compound  space group  system  method  result  lab value
wurtzite AlP  -  at 1.5 GPa  GGA-PBEsol  lowest optical phonon at the zone centre (negative if imaginary) 95.92 cm⁻¹; mean lattice thermal conductivity at 300 K 74.55 W/(m K); lattice thermal conductivity across the c axis at 300 K 74.61 W/(m K); lattice thermal conductivity along the c axis at 300 K 74.42 W/(m K); mean lattice thermal conductivity at 300 K with a single isotope of each element 74.55 W/(m K)  AlP (zincblende, F-43m) at ambient pressure: thermal conductivity = 0.9 W/(cm K), thermal conductivity = 90 W/(m K) (298 K)
cristobalite-type AlPO4  I-4, tetragonal  -  r²SCAN  lowest optical phonon at the zone centre (negative if imaginary) 123.6 cm⁻¹  -
rock-salt ScN  -  ε_biax = +3% in the (110) plane  HSE  lowest optical phonon at the zone centre (negative if imaginary) 219.6 cm⁻¹  -
HgAsAlSeTe3  P1  -  r²SCAN  lowest optical phonon at the zone centre (negative if imaginary) 32.09 cm⁻¹  -
C6H7NO3  P21/m, monoclinic  at 6 GPa  rVV10  lowest optical phonon at the zone centre (negative if imaginary) -93.16 cm⁻¹  -
wurtzite BP  P63mc  +0.75% biaxial strain in the (11-20) plane  HSE  lowest optical phonon at the zone centre (negative if imaginary) 224.2 cm⁻¹  -
Cs2NaInBr4  P2/m  -  r²SCAN  lowest optical phonon at the zone centre (negative if imaginary) 16.67 cm⁻¹  -
Sr2K2NiO2S2  I4/mmm  -  r²SCAN  lowest optical phonon at the zone centre (negative if imaginary) -65.84 cm⁻¹  -